Simulation summary

crystal & space group & theory & result \\
\hline
NpCr2Ge2 & Immm & r2SCAN meta-GGA & energy above hull 0.0 meV/atom; cohesive energy 4.17 eV/atom; density 8.79 g/cm³; formation energy with spin-orbit coupling -0.329 eV/atom \\
NaZnCo2F8 & Cmmm & r²SCAN+U & energy above hull 29 meV/atom; density 4.19 g/cm³ \\